* Pb3 S4 Se2 Sn3 [P3m1]: r2SCAN meta-GGA (remark: doubtful: the cells may differ in a second way, such as a distortion that only some of them made, so their differences needn't come from the stated change) conventional cell volume 319.9 Å³, number of atoms in the cell 12
* aluminium monoxycarbide [R3m]: PBE+D3(BJ) unit cell volume (hexagonal axes) 136.4 Å³, number of atoms in the cell 12
* Mo4 Ta1 V3 [Pmmm]: HISS unit-cell volume (Z = 1) 117.2 Å³
* Zn2SnSe4 [P-42m]: AM05 volume of the conventional unit cell 174.9 Å³, number of atoms in the cell 7
* BaWN3 [P21/c]: r2SCAN meta-GGA unit-cell volume 336.0 Å³, number of atoms in the cell 20
* TaW2CN2 [Amm2]: r2SCAN meta-GGA volume of the unit cell 126.5 Å³, number of atoms in the cell 12
* C$_{4}$H$_{10}$O$_{2}$SSn [Pnma]: r2SCAN+rVV10 cell volume (72 atoms) 774.7 Å³
* Pt3 Rh1 [Pm$\bar{3}$m]: optB86b-vdW unit cell volume 59.89 Å³, number of atoms in the cell 4